Task: estimate the a dielectric-dependent hybrid+SOC result for Ca0.5Pb0.5HfO3/BaSnO3 on Ca0.5Pb0.5HfO3(001) (remark: this method failed a lab check: barrier for electrons).
Answer: conduction band lineup (BaSnO3 measured from Ca0.5Pb0.5HfO3) -2.55 eV